{"compound": "KNa3Te2", "space_group": "P-4m2", "method": "DSH", "calculated direct band gap [eV]": 3.597}
{"compound": "SrZnCdF6", "space_group": "P312", "system": "+2% biaxial strain in the (0001) plane, other dimensions held", "method": "mBEEF", "calculated direct band gap [eV]": 5.051}
{"compound": "K2H2S", "space_group": "I4/mmm", "method": "HSE", "calculated direct band gap [eV]": 4.769}
{"compound": "ScSeF", "space_group": "C2/m", "system": "ε_biax = +2.25% in the (001) plane, all other strains zero", "method": "r²SCAN", "calculated direct band gap [eV]": 2.097}